DFT results

Within r²SCAN, CePaN2Te in I4mm is found to have a bulk over shear modulus of 2.38, a longitudinal sound speed of 3.90 km/s, a transverse sound speed of 2.02 km/s, a mean sound speed of 2.27 km/s, a Debye temperature of 246 K and a minimum lattice thermal conductivity of 0.59 W/(m K).
Within r2SCAN+rVV10, NbSeF2 in P4/mmm is found to have a net magnetic moment of 0.0 μB/atom.
Within HSE, C6H15AgF6N3P in P-1 is found to have a theoretical least direct gap of 5.24 eV and a theoretical band gap with spin-orbit coupling of 5.22 eV.
Within r2SCAN+rVV10, YVO4 (100)/GeSb2Te4 (0001) is found to have a work of separation of 0.306 J/m², a shortest distance across of 3.09 Å and an interface dipole of 0.00357 eV.
Within PET-OMAD-S+D3(BJ) (machine-learned potential), MgCdSe2 in R3m is found to have a volume of 26 Å³/atom.
Within r²SCAN, Cu3Cs4F10 in C2 (for T = 300 K) is found to have a frequency below which heat is carried (50%) of 29 cm-1 and a frequency below which heat is carried (90%) of 75 cm-1.
Within r²SCAN, the neutral point defect V_{Sc} in ScMn3Mg2S8 in C2/m (Sc-rich) is found to have a unrelaxed formation energy of 8.35 eV.
The (111) surface of MoPt5Si in P4/mmm was studied in r²SCAN, where its work function equals 5.1 eV.